Calculated properties

## Sn2Ge4Te3S3 [Pm]
DFT-PBEsol results
mean Te–neighbor distance (3 nearest neighbors): 2.817 Å
mean S–neighbor distance (3 nearest neighbors): 2.508 Å